{"formula": "TiNbSn2As2", "sg": "P4mm", "xc": "BEEF-vdW", "volume of the unit cell [Å³]": 122.4, "number of atoms in the cell": 6}
{"formula": "ZnHf2In3", "sg": "P2/m", "xc": "optPBE-vdW", "volume of the unit cell (Z = 1) [Å³]": 126.2, "volume per atom [Å³]": 21.04}
{"formula": "AlSc2InN4", "sg": "P2/m", "xc": "r²SCAN", "volume of the unit cell [Å³]": 88.19, "number of formula units Z": 1}
{"formula": "AuPTe2O8", "sg": "P2", "xc": "PBEsol", "volume of the unit cell [Å³]": 184.7, "number of formula units Z": 1}
{"formula": "ScTe2", "sg": "P-3m1", "xc": "r²SCAN+rVV10", "volume of the unit cell [Å³]": 90.63, "number of formula units Z": 1}
{"formula": "CsPt4P2", "sg": "Cmmm", "xc": "r²SCAN", "volume of the unit cell [Å³]": 290.8, "number of atoms in the cell": 14}
{"formula": "Ti5Al", "sg": "Cmmm", "xc": "vdW-DF-cx", "volume of the unit cell [Å³]": 198.5, "number of atoms in the cell": 12}
{"formula": "Sr2Si3Al", "sg": "P-6m2", "xc": "HISS", "volume of the unit cell [Å³]": 141.6, "number of atoms in the cell": 6, "volume per atom [Å³]": 23.60}